Calculated properties

YbRuIrGe2 [I-4m2]
functional: r²SCAN
local magnetic moment on Yb: 0.25 μ_B